When monoclinic Ge2 O6 Sn1 in C2/c is calculated with revTPSS, the volume of the unit cell is 477.4 Å³ and the number of formula units Z is 4. When orthorhombic Al1 La1 Se2 in Pmc21 is calculated with PET-OMat-S (machine-learned potential), the unit-cell volume is 200.6 Å³, the number of atoms in the cell is 8 and the volume per atom is 25.07 Å³. When monoclinic Al3 Ga1 In2 P4 Sb2 in Cm is calculated with DFT-PBEsol, the unit cell volume is 591.3 Å³ and the number of formula units Z is 2. We ran HSE06+D3 on rhombohedral Bi3 O6 Y1 in R3m and found that its volume of the conventional unit cell (hexagonal axes, Z = 3) is 498.3 Å³. We ran DFT-r2SCAN on orthorhombic Ag1 Au2 Ba4 in Pnma and found that its unit-cell volume is 1163 Å³, its number of formula units Z is 4 and its volume per atom is 41.52 Å³. We ran MACE-MPA-0 (machine-learned potential) on trigonal Cu1 Mg3 O6 Zn2 in P3m1 and found that its conventional cell volume is 146.1 Å³ and its number of formula units Z is 1. We ran DFT-PBEsol on TiS in P63/mmc and found that its cell volume (Z = 2) is 57.11 Å³. We ran DFT-r2SCAN on tetragonal Ag1 Nb4 in I4/m and found that its volume of the conventional unit cell (10 atoms) is 180.8 Å³ and its volume per atom is 18.08 Å³. When rock-salt VH in Fm-3m is calculated with PET-OMat-S (machine-learned potential), the volume of the conventional unit cell is 61.60 Å³ and the number of formula units Z is 4. When TaNi3 in Pmmn is calculated with DFT-r2SCAN, the unit-cell volume (8 atoms) is 96.40 Å³. We ran PBE+D3(BJ) on Bi2InSbSe6 in Cm and found that its volume of the conventional unit cell is 541.5 Å³ and its number of formula units Z is 2. We ran DFT-PBEsol on tetragonal Na1 Rb1 Te1 in P4/nmm and found that its volume of the unit cell (Z = 2) is 217.9 Å³ and its volume per atom is 36.32 Å³. We ran DFT (LDA) on HfTa2S5Se in P3m1 and found that its unit cell volume is 172.3 Å³, its number of atoms in the cell is 9 and its volume per atom is 19.14 Å³. When Ni2CuSe6 in C2/m is calculated with rVV10, the conventional cell volume (Z = 2) is 348.0 Å³. We ran r2SCAN+rVV10 on BaCaMgAsP in Cmc21 and found that its volume of the unit cell (Z = 4) is 543.6 Å³. We ran DFT-r2SCAN on AgMnUSe4 in Imma and found that its volume of the conventional unit cell is 699.2 Å³, its number of atoms in the cell is 28 and its volume per atom is 24.97 Å³. We ran DFT-r2SCAN on rhombohedral C6 Ge1 Pb6 Sn1 in R3m and found that its conventional cell volume (hexagonal axes) is 850.4 Å³ and its number of formula units Z is 3. When tetragonal B10 C2 K1 Na1 in I4/m is calculated with DFT-r2SCAN, the unit cell volume is 546.6 Å³ and the number of formula units Z is 4. When tetragonal Bi1 Ga2 P1 in I-42d is calculated with HSEsol, the cell volume V (16 atoms) is 394.4 Å³. When sulvanite Cu3NbTe4 in P-43m is calculated with r2SCAN+D4, the cell volume is 207.6 Å³ and the number of atoms in the cell is 8. When hexagonal Ca1 Rh3 Si1 Sn1 in P-6m2 is calculated with DFT-r2SCAN, the cell volume (Z = 1) is 108.4 Å³. When AgAuTe2 in I-42d is calculated with r2SCAN+rVV10, the cell volume V is 380.6 Å³ and the number of formula units Z is 4. When cubic hafnium monosilicide (HfSi) in Fm-3m is calculated with MS-PBEl, the volume of the conventional unit cell (8 atoms) is 151.9 Å³. When tetragonal O2 P3 S3 in I4/mmm is calculated with HSE06+D3(BJ), the unit cell volume (32 atoms) is 433.7 Å³.